Computed values

When n-type carriers in HZO (#125) is calculated with r²SCAN + spin-orbit coupling, the Seebeck coefficient (1e+18 cm⁻³ doping, 300 K) is -478 uV/K, the Seebeck coefficient (1e+19 cm⁻³ doping, 300 K) is -283 uV/K, the Seebeck coefficient (1e+20 cm⁻³ doping, 300 K) is -113 uV/K and the Seebeck coefficient (1e+21 cm⁻³ doping, 300 K) is -28 uV/K.

We ran r²SCAN + spin-orbit coupling on n-type carriers in tetragonal In2SbP (#122) (remark: The undoped crystal's own electrons and holes change the coefficient by 10 μV/K or more up to 10¹⁸ per cm³ at 900 K, and the second set's often at heavier doping and lower temperature too. Those values hang on the gap, and on giving electrons and holes the same relaxation time. r2SCAN usually makes a gap too narrow. HSE06 gives these bands a gap of 0.69 eV) and found that its Seebeck coefficient (1e+18 cm⁻³ doping, 300 K) is -115 uV/K and its Seebeck coefficient (1e+19 cm⁻³ doping, 300 K) is -38 uV/K.

When p-type conduction in hexagonal BaAgAs (#194) is calculated with HSE06 + spin-orbit coupling, the Seebeck coefficient (1e+18 cm⁻³ doping, 300 K) is 272 uV/K, the Seebeck coefficient (1e+19 cm⁻³ doping, 300 K) is 124 uV/K and the Seebeck coefficient (1e+20 cm⁻³ doping, 300 K) is 60 uV/K.

We ran HSE06 + spin-orbit coupling on holes in NaBrO3 (P213) (remark: The holes are so heavy that they may hop rather than move in bands, which the calculation assumes) and found that its Seebeck coefficient (1e+18 cm⁻³ doping, 300 K) is 808 uV/K, its Seebeck coefficient (1e+19 cm⁻³ doping, 300 K) is 609 uV/K, its Seebeck coefficient (1e+20 cm⁻³ doping, 300 K) is 410 uV/K and its Seebeck coefficient (1e+21 cm⁻³ doping, 300 K) is 209 uV/K.

When p-type conduction in orthorhombic Ba2PtO3 (#71) is calculated with HSE06 + spin-orbit coupling, the Seebeck coefficient (1e+18 cm⁻³ doping, 300 K) is 632 uV/K, the Seebeck coefficient (1e+19 cm⁻³ doping, 300 K) is 434 uV/K, the Seebeck coefficient (1e+20 cm⁻³ doping, 300 K) is 238 uV/K and the Seebeck coefficient (1e+21 cm⁻³ doping, 300 K) is 80 uV/K.

We ran r²SCAN + spin-orbit coupling on p-type conduction in tetragonal Be2SeS (#122) and found that its Seebeck coefficient (1e+18 cm⁻³ doping, 300 K) is 511 uV/K, its Seebeck coefficient (1e+19 cm⁻³ doping, 300 K) is 319 uV/K, its Seebeck coefficient (1e+20 cm⁻³ doping, 300 K) is 154 uV/K and its Seebeck coefficient (1e+21 cm⁻³ doping, 300 K) is 56 uV/K.

When electrons in Cu2O3 (Fdd2) is calculated with HSE06 + spin-orbit coupling, the Seebeck coefficient (1e+18 cm⁻³ doping, 300 K) is -593 uV/K, the Seebeck coefficient (1e+19 cm⁻³ doping, 300 K) is -397 uV/K, the Seebeck coefficient (1e+20 cm⁻³ doping, 300 K) is -213 uV/K and the Seebeck coefficient (1e+21 cm⁻³ doping, 300 K) is -63 uV/K.

When electrons in HoRh3C (Pm-3m) is calculated with HSE, the Seebeck coefficient (1e+18 cm⁻³ doping, 300 K) is -5 uV/K, the Seebeck coefficient (1e+19 cm⁻³ doping, 300 K) is -5 uV/K, the Seebeck coefficient (1e+20 cm⁻³ doping, 300 K) is -6 uV/K and the Seebeck coefficient (1e+21 cm⁻³ doping, 300 K) is -11 uV/K.

We ran r²SCAN + spin-orbit coupling on p-type conduction in trigonal SrMgZnF6 (#163) (remark: The holes are so heavy that they may hop rather than move in bands, which the calculation assumes) and found that its Seebeck coefficient (1e+18 cm⁻³ doping, 300 K) is 831 uV/K, its Seebeck coefficient (1e+19 cm⁻³ doping, 300 K) is 632 uV/K, its Seebeck coefficient (1e+20 cm⁻³ doping, 300 K) is 434 uV/K and its Seebeck coefficient (1e+21 cm⁻³ doping, 300 K) is 238 uV/K.

We ran r²SCAN + spin-orbit coupling on n-type carriers in monoclinic La2BiO5 (#14) (remark: The undoped crystal's own electrons and holes change the coefficient by 10 μV/K or more up to 10²⁰ per cm³ at 300 K, up to 10²⁰ at 600 K and up to 10²¹ at 900 K, and the second set's often at heavier doping and lower temperature too. Those values hang on the gap, and on giving electrons and holes the same relaxation time. r2SCAN usually makes a gap too narrow. HSE06 gives these bands a gap of 0.11 eV) and found that its Seebeck coefficient (1e+18 cm⁻³ doping, 300 K) is -11 uV/K, its Seebeck coefficient (1e+19 cm⁻³ doping, 300 K) is -36 uV/K, its Seebeck coefficient (1e+20 cm⁻³ doping, 300 K) is -133 uV/K and its Seebeck coefficient (1e+21 cm⁻³ doping, 300 K) is -45 uV/K.

We ran r²SCAN + spin-orbit coupling on electrons in La2SiO4Se (Pbcm) (remark: The electrons are so heavy that they may hop rather than move in bands, which the calculation assumes) and found that its Seebeck coefficient (1e+18 cm⁻³ doping, 300 K) is -676 uV/K, its Seebeck coefficient (1e+19 cm⁻³ doping, 300 K) is -478 uV/K, its Seebeck coefficient (1e+20 cm⁻³ doping, 300 K) is -284 uV/K and its Seebeck coefficient (1e+21 cm⁻³ doping, 300 K) is -112 uV/K.

When electrons in KTmS2 (R-3m) is calculated with r²SCAN + spin-orbit coupling, the Seebeck coefficient (1e+18 cm⁻³ doping, 300 K) is -537 uV/K, the Seebeck coefficient (1e+19 cm⁻³ doping, 300 K) is -340 uV/K, the Seebeck coefficient (1e+20 cm⁻³ doping, 300 K) is -157 uV/K and the Seebeck coefficient (1e+21 cm⁻³ doping, 300 K) is -43 uV/K.

We ran HSE06 + spin-orbit coupling on n-type carriers in monoclinic Sr2VN3 (#15) and found that its Seebeck coefficient (1e+18 cm⁻³ doping, 300 K) is -508 uV/K, its Seebeck coefficient (1e+19 cm⁻³ doping, 300 K) is -312 uV/K, its Seebeck coefficient (1e+20 cm⁻³ doping, 300 K) is -136 uV/K and its Seebeck coefficient (1e+21 cm⁻³ doping, 300 K) is -40 uV/K.

When n-type carriers in tetragonal YIrSi3 (#107) is calculated with HSE06 + spin-orbit coupling, the Seebeck coefficient (1e+18 cm⁻³ doping, 300 K) is 1 uV/K, the Seebeck coefficient (1e+19 cm⁻³ doping, 300 K) is 1 uV/K, the Seebeck coefficient (1e+20 cm⁻³ doping, 300 K) is 1 uV/K and the Seebeck coefficient (1e+21 cm⁻³ doping, 300 K) is 1 uV/K.

When n-type carriers in monoclinic NaMgBO3 (#15) is calculated with HSE06 + spin-orbit coupling, the Seebeck coefficient (1e+18 cm⁻³ doping, 300 K) is -398 uV/K, the Seebeck coefficient (1e+19 cm⁻³ doping, 300 K) is -208 uV/K and the Seebeck coefficient (1e+20 cm⁻³ doping, 300 K) is -65 uV/K.

We ran HSE06 + spin-orbit coupling on p-type conduction in triclinic Y2GeO4(CO3) (#2) (remark: The holes are so heavy that they may hop rather than move in bands, which the calculation assumes) and found that its Seebeck coefficient (1e+18 cm⁻³ doping, 300 K) is 753 uV/K, its Seebeck coefficient (1e+19 cm⁻³ doping, 300 K) is 554 uV/K, its Seebeck coefficient (1e+20 cm⁻³ doping, 300 K) is 356 uV/K and its Seebeck coefficient (1e+21 cm⁻³ doping, 300 K) is 158 uV/K.

When electrons in WCoB (Pnma) is calculated with r²SCAN + spin-orbit coupling (remark: The undoped crystal's own electrons and holes change the coefficient by 10 μV/K or more up to 10²¹ per cm³ at 300 K, up to 10²¹ at 600 K and up to 10²¹ at 900 K, and the second set's often at heavier doping and lower temperature too. Those values hang on the overlap, and on giving electrons and holes the same relaxation time. r2SCAN can close a real gap. HSE06 gives these bands no gap), the Seebeck coefficient (1e+18 cm⁻³ doping, 300 K) is -5 uV/K, the Seebeck coefficient (1e+19 cm⁻³ doping, 300 K) is -5 uV/K, the Seebeck coefficient (1e+20 cm⁻³ doping, 300 K) is -5 uV/K and the Seebeck coefficient (1e+21 cm⁻³ doping, 300 K) is -9 uV/K.

When n-type carriers in strontium pyroantimonate weberite is calculated with r²SCAN + spin-orbit coupling, the Seebeck coefficient (1e+18 cm⁻³ doping, 300 K) is -354 uV/K, the Seebeck coefficient (1e+19 cm⁻³ doping, 300 K) is -169 uV/K and the Seebeck coefficient (1e+20 cm⁻³ doping, 300 K) is -48 uV/K.

We ran HSE06 + spin-orbit coupling on holes in tetragonal BaTiO3 (P4mm) and found that its Seebeck coefficient (1e+18 cm⁻³ doping, 300 K) is 637 uV/K, its Seebeck coefficient (1e+19 cm⁻³ doping, 300 K) is 439 uV/K, its Seebeck coefficient (1e+20 cm⁻³ doping, 300 K) is 246 uV/K and its Seebeck coefficient (1e+21 cm⁻³ doping, 300 K) is 74 uV/K.

We ran HSE06 + spin-orbit coupling on p-type conduction in orthorhombic BaCu2SiTe4 (#23) and found that its Seebeck coefficient (1e+18 cm⁻³ doping, 300 K) is 396 uV/K, its Seebeck coefficient (1e+19 cm⁻³ doping, 300 K) is 203 uV/K and its Seebeck coefficient (1e+20 cm⁻³ doping, 300 K) is 63 uV/K.

When p-type conduction in hexagonal W3Te2Se4 (#187) is calculated with HSE06 + spin-orbit coupling, the Seebeck coefficient (1e+18 cm⁻³ doping, 300 K) is 434 uV/K, the Seebeck coefficient (1e+19 cm⁻³ doping, 300 K) is 236 uV/K, the Seebeck coefficient (1e+20 cm⁻³ doping, 300 K) is 58 uV/K and the Seebeck coefficient (1e+21 cm⁻³ doping, 300 K) is 34 uV/K.

When n-type carriers in monoclinic Cd2Ge2AsP3 (#5) is calculated with r²SCAN + spin-orbit coupling, the Seebeck coefficient (1e+18 cm⁻³ doping, 300 K) is -186 uV/K, the Seebeck coefficient (1e+19 cm⁻³ doping, 300 K) is -60 uV/K and the Seebeck coefficient (1e+20 cm⁻³ doping, 300 K) is -70 uV/K.

When n-type carriers in triclinic LiGaMo2O8 (#2) is calculated with HSE06 + spin-orbit coupling (remark: The electrons are so heavy that they may hop rather than move in bands, which the calculation assumes), the Seebeck coefficient (1e+18 cm⁻³ doping, 300 K) is -744 uV/K, the Seebeck coefficient (1e+19 cm⁻³ doping, 300 K) is -545 uV/K, the Seebeck coefficient (1e+20 cm⁻³ doping, 300 K) is -347 uV/K and the Seebeck coefficient (1e+21 cm⁻³ doping, 300 K) is -151 uV/K.

When n-type carriers in monoclinic BaCaGeS4 (#11) is calculated with r²SCAN + spin-orbit coupling, the Seebeck coefficient (1e+18 cm⁻³ doping, 300 K) is -515 uV/K, the Seebeck coefficient (1e+19 cm⁻³ doping, 300 K) is -322 uV/K, the Seebeck coefficient (1e+20 cm⁻³ doping, 300 K) is -164 uV/K and the Seebeck coefficient (1e+21 cm⁻³ doping, 300 K) is -62 uV/K.

We ran r²SCAN + spin-orbit coupling on n-type carriers in β-La2WO6 (remark: The electrons are so heavy that they may hop rather than move in bands, which the calculation assumes) and found that its Seebeck coefficient (1e+18 cm⁻³ doping, 300 K) is -708 uV/K, its Seebeck coefficient (1e+19 cm⁻³ doping, 300 K) is -510 uV/K, its Seebeck coefficient (1e+20 cm⁻³ doping, 300 K) is -311 uV/K and its Seebeck coefficient (1e+21 cm⁻³ doping, 300 K) is -104 uV/K.

When electrons in NaZnP (P4/nmm) is calculated with r²SCAN + spin-orbit coupling, the Seebeck coefficient (1e+18 cm⁻³ doping, 300 K) is -410 uV/K, the Seebeck coefficient (1e+19 cm⁻³ doping, 300 K) is -221 uV/K and the Seebeck coefficient (1e+20 cm⁻³ doping, 300 K) is -73 uV/K.

We ran r²SCAN + spin-orbit coupling on p-type conduction in marcasite-type OsAs2 (remark: The undoped crystal's own electrons and holes change the coefficient by 10 μV/K or more up to 10¹⁸ per cm³ at 600 K and up to 10¹⁹ at 900 K, and the second set's often at heavier doping and lower temperature too. Those values, of which some even have their sign reversed, hang on the gap, and on giving electrons and holes the same relaxation time. r2SCAN usually makes a gap too narrow. HSE06 gives these bands a gap of 1.20 eV) and found that its Seebeck coefficient (1e+18 cm⁻³ doping, 300 K) is 636 uV/K, its Seebeck coefficient (1e+19 cm⁻³ doping, 300 K) is 438 uV/K, its Seebeck coefficient (1e+20 cm⁻³ doping, 300 K) is 244 uV/K and its Seebeck coefficient (1e+21 cm⁻³ doping, 300 K) is 83 uV/K.

When p-type conduction in monoclinic Ba3Si2P4 (#15) is calculated with HSE06 + spin-orbit coupling, the Seebeck coefficient (1e+18 cm⁻³ doping, 300 K) is 566 uV/K, the Seebeck coefficient (1e+19 cm⁻³ doping, 300 K) is 370 uV/K, the Seebeck coefficient (1e+20 cm⁻³ doping, 300 K) is 185 uV/K and the Seebeck coefficient (1e+21 cm⁻³ doping, 300 K) is 51 uV/K.

When n-type carriers in hexagonal SmMgIn (#189) is calculated with r²SCAN + spin-orbit coupling (remark: The undoped crystal's own electrons and holes change the coefficient by 10 μV/K or more up to 10²¹ per cm³ at 300 K, up to 10²¹ at 600 K and up to 10²¹ at 900 K, and the second set's often at heavier doping and lower temperature too. Those values hang on the overlap, and on giving electrons and holes the same relaxation time. r2SCAN can close a real gap. In the DFT code and without spin-orbit coupling, HSE06 gives these bands no gap), the Seebeck coefficient (1e+18 cm⁻³ doping, 300 K) is -15 uV/K, the Seebeck coefficient (1e+19 cm⁻³ doping, 300 K) is -15 uV/K, the Seebeck coefficient (1e+20 cm⁻³ doping, 300 K) is -15 uV/K and the Seebeck coefficient (1e+21 cm⁻³ doping, 300 K) is -22 uV/K.

When p-type conduction in β-LiAsSe2 is calculated with r²SCAN + spin-orbit coupling (remark: The undoped crystal's own electrons and holes change the coefficient by 10 μV/K or more up to 10¹⁹ per cm³ at 900 K, and the second set's often at heavier doping and lower temperature too. Those values, of which some even have their sign reversed, hang on the gap, and on giving electrons and holes the same relaxation time. r2SCAN usually makes a gap too narrow. HSE06 gives these bands a gap of 1.21 eV), the Seebeck coefficient (1e+18 cm⁻³ doping, 300 K) is 572 uV/K, the Seebeck coefficient (1e+19 cm⁻³ doping, 300 K) is 376 uV/K, the Seebeck coefficient (1e+20 cm⁻³ doping, 300 K) is 194 uV/K and the Seebeck coefficient (1e+21 cm⁻³ doping, 300 K) is 71 uV/K.

When n-type carriers in orthorhombic Sr3WN4 (#31) is calculated with HSE06 + spin-orbit coupling, the Seebeck coefficient (1e+18 cm⁻³ doping, 300 K) is -506 uV/K, the Seebeck coefficient (1e+19 cm⁻³ doping, 300 K) is -309 uV/K, the Seebeck coefficient (1e+20 cm⁻³ doping, 300 K) is -129 uV/K and the Seebeck coefficient (1e+21 cm⁻³ doping, 300 K) is -27 uV/K.

When n-type carriers in triclinic C6H8O4Zn (#2) is calculated with HSE06 + spin-orbit coupling, the Seebeck coefficient (1e+18 cm⁻³ doping, 300 K) is -670 uV/K, the Seebeck coefficient (1e+19 cm⁻³ doping, 300 K) is -472 uV/K, the Seebeck coefficient (1e+20 cm⁻³ doping, 300 K) is -280 uV/K and the Seebeck coefficient (1e+21 cm⁻³ doping, 300 K) is -116 uV/K.